1. Sr23HgSi8O40 (Pmm2, #25): r²SCAN conventional cell volume (Z = 1) 1020 Å³, volume per atom 14.17 Å³
2. LiNbSe3 (C2/m, #12): r²SCAN cell volume V 453.4 Å³, number of formula units Z 4
3. Cs2Fe3ZrF12 (R-3m): PET-OMat-S (machine-learned potential) cell volume V (hexagonal axes) 996.8 Å³, number of formula units Z 3
4. RuAl2 (I4/mmm, #139): r²SCAN unit-cell volume (Z = 2) 82.31 Å³
5. cadmium telluride: MACE-MPA-0 (machine-learned potential) unit-cell volume (Z = 4) 294.5 Å³, volume per atom 36.82 Å³
6. Li6MgHf2Zr2N8 (R-3m, #166): r²SCAN volume of the unit cell (hexagonal axes) 586.0 Å³, number of atoms in the cell 57, volume per atom 10.28 Å³
7. InGa2Ge3 (P6/mmm, #191): r²SCAN volume of the unit cell 119.4 Å³, number of formula units Z 1, volume per atom 19.90 Å³
8. Y2PdTe (R-3m): r2SCAN+rVV10 unit cell volume (hexagonal axes) 320.8 Å³, number of formula units Z 3
9. ZrTi3Nb2Sb2 (I4mm, #107): PET-OMat-S (machine-learned potential) cell volume V 305.3 Å³, number of atoms in the cell 16, volume per atom 19.08 Å³
10. Au15AgSn4 (P4/mmm, #123): r²SCAN volume of the unit cell (20 atoms) 374.3 Å³
11. ZnSnO3 (Amm2): HSE cell volume V (Z = 2) 168.2 Å³
12. MgInO2 (P42/mmc, #131): r²SCAN conventional cell volume (8 atoms) 112.2 Å³